Simulation summary

trigonal Cl₃LiSTi [No. 147] was studied in rev-vdW-DF2, where its unit cell volume equals 730.4 Å³, its number of formula units Z equals 6 and its volume per atom equals 20.29 Å³.